Simulation summary

1. tetragonal LiCuGa2Te4 (No. 121): DFT (PBEsol) unit cell volume 443.0 Å³, number of formula units Z 2
2. rhombohedral HgCoS2 (No. 166): PET-OMat-S (machine-learned potential) conventional cell volume (hexagonal axes, Z = 3) 228.3 Å³